Simulation summary

## BaMn(TeO3)2 (R-3), start: r²SCAN
G0W0@r2SCAN results
E$_{g}$ (G0W0/r2SCAN): 4.16 eV
smallest same-spin direct gap from G0W0 on top of r²SCAN: 4.25 eV
splitting between majority- and minority-spin conduction band minima in r²SCAN-based G0W0: 0.00 eV
energy separation between the spin-up and spin-down valence band maxima in single-shot GW starting from r2SCAN: 0.00 eV

## cubic perovskite AgNiF$_{3}$ (#221), start: r²SCAN
G0W0@r2SCAN results
E$_{g}$ (G0W0/r2SCAN): 3.47 eV
smallest same-spin direct gap from G0W0 on top of r²SCAN: 3.53 eV
splitting between majority- and minority-spin conduction band minima in r²SCAN-based G0W0: 0.00 eV
energy separation between the spin-up and spin-down valence band maxima in single-shot GW starting from r2SCAN: 0.00 eV